Calculated properties

Compound; Space group; Method; Limiting barrier from rutile TiO2 by HSE06 [eV]; Barrier for holes from rutile TiO2 by HSE06 [eV]; Barrier for electrons from rutile TiO2 by HSE06 at the most stable face [eV]
monoclinic Hg2TeBr3 (1 0 -2) surface; P2_1/c; band alignment (HSE06, as a correction to r2SCAN+rVV10); -1.03; -1.03; 0.36